| Formula | Space group | Functional | Result |
|---|---|---|---|
| Ca₂PdGa₆ | #12 | DFT (r2SCAN) | states at the Fermi level per eV per atom of its element (Ca 3d) 0.31; states at the Fermi level per eV per atom of its element (Pd 4d) 0.25; states at the Fermi level per eV per atom of its element (Ga 4s) 0.068; states at the Fermi level per eV per atom of its element (Ga 4p) 0.24 |
| Ni₁₂Pd₂Si₇ | #174 | DFT (r2SCAN) | states at the Fermi level per eV per atom of its element (Ni 3d) 0.34; states at the Fermi level per eV per atom of its element (Pd 4d) 0.17; states at the Fermi level per eV per atom of its element (Si 3p) 0.22 |
| Ba3Zn9Ga2 | Immm | DFT (r2SCAN) | states at the Fermi level per eV per atom of its element (Ba 5d) 1.08; states at the Fermi level per eV per atom of its element (Zn 3d) 0.008; states at the Fermi level per eV per atom of its element (Ga 4s) 0.032; states at the Fermi level per eV per atom of its element (Ga 4p) 0.55 |
| La₄Au₃Sb₈ | #115 | r²SCAN+rVV10 | states at the Fermi level per eV per atom of its element (La 5d) 0.21; states at the Fermi level per eV per atom of its element (La 4f) 0.084; states at the Fermi level per eV per atom of its element (Au 5d) 0.076; states at the Fermi level per eV per atom of its element (Sb 5s) 0.023; states at the Fermi level per eV per atom of its element (Sb 5p) 0.34 |
| Pt₆AlSn | #123 | DFT (r2SCAN) | states at the Fermi level per eV per atom of its element (Pt 5d) 0.62; states at the Fermi level per eV per atom of its element (Al 3p) 0.011; states at the Fermi level per eV per atom of its element (Sn 5s) 0.002; states at the Fermi level per eV per atom of its element (Sn 5p) 0.016 |
| VFe₁₄Al | #65 | DFT (r2SCAN) | states at the Fermi level per eV per atom of its element (V 3d) 0.48; states at the Fermi level per eV per atom of its element (Fe 3d) 0.46; states at the Fermi level per eV per atom of its element (Al 3p) 0.33 |
| Y2IrZn | Fm-3m | DFT (r2SCAN) | states at the Fermi level per eV per atom of its element (Y 4d) 0.53; states at the Fermi level per eV per atom of its element (Ir 5d) 0.31; states at the Fermi level per eV per atom of its element (Zn 3d) 0.011 |
| IrCuIn₄ | #123 | DFT (r2SCAN) | states at the Fermi level per eV per atom of its element (Ir 5d) 0.61; states at the Fermi level per eV per atom of its element (Cu 3d) 0.096; states at the Fermi level per eV per atom of its element (In 5s) 0.078; states at the Fermi level per eV per atom of its element (In 5p) 0.38 |
| cubic Laves phase HfNi₂ | - | DFT (r2SCAN) | states at the Fermi level per eV per atom of its element (Hf 5d) 0.56; states at the Fermi level per eV per atom of its element (Ni 3d) 0.42 |
| U3Pt4 | R-3 | DFT (r2SCAN) | states at the Fermi level per eV per atom of its element (U 6d) 0.64; states at the Fermi level per eV per atom of its element (U 5f) 1.89; states at the Fermi level per eV per atom of its element (Pt 5d) 0.23 |
| PdPt6Sn | P4/mmm | DFT (r2SCAN) | states at the Fermi level per eV per atom of its element (Pd 4d) 0.90; states at the Fermi level per eV per atom of its element (Pt 5d) 1.09; states at the Fermi level per eV per atom of its element (Sn 5s) 0.12; states at the Fermi level per eV per atom of its element (Sn 5p) 0.11 |
| Zr4RhSi | I422 | DFT (r2SCAN) | states at the Fermi level per eV per atom of its element (Zr 4d) 0.84; states at the Fermi level per eV per atom of its element (Rh 4d) 0.42; states at the Fermi level per eV per atom of its element (Si 3p) 0.16 |